* rhombohedral perovskite KNbO3, ε_biax = -0.75% in the (0001) plane: GGA-PBEsol calculated direct gap Eg,dir 2.910 eV
* YNbO4 (P21): DFT-LDA (remark: doubtful: it includes the strain energy of another functional's geometry) ΔEf -3.59 eV atom⁻¹
* Cs2AgCuO2 (Pnnm): HSE calculated VBM–CBM gap 2.30 eV
* Cd2TeS (Cm): GGA-PBEsol electron effective mass m* 0.07 mₑ
* NaI (Fm-3m), at 2 GPa: GGA-PBE calculated VBM–CBM gap 3.85 eV; vs measured: NaI (Fm-3m) at ambient pressure: band gap = 5.9 eV
* Heusler Rh2MnSn (Fm-3m): r²SCAN+rVV10 total magnetic moment per atom 1.25 μ_B/atom; vs measured: saturation moment per atom = 0.775 μB (L2_1)
* ferroelectric LiNbO3 (R3c): HSE calculated VBM–CBM gap 5.12 eV; vs measured: optical gap = 3.72 eV (single crystal, undoped)
* PbSnO3 (I4/m): GGA-PBE reciprocal of the direction-averaged inverse hole effective mass 3.602 mₑ
* Fe3Pd (Fm-3m): GGA-PBE ωp,min over all directions 5.31 eV, largest principal plasma frequency 5.31 eV, root-mean-square band velocity at EF 4.00 10⁵ m/s, resistivity–MFP product 9.6 10⁻¹⁶ Ω m², best-axis resistivity scaling figure of merit ρ0 × λ 9.6 10⁻¹⁶ Ω m², ρ × λ (worst-case axis) 9.6 10⁻¹⁶ Ω m²
* AlOs(CN)5 (Imm2): r²SCAN electronic dielectric constant 2.96
* AuSiAs (R3m): r²SCAN mean atomic volume 22.6 Å³/atom
* Cs2MnS2 (Ibam): PBE0 (remark: not the ground state) maximum atom-resolved spin moment 4.317 μB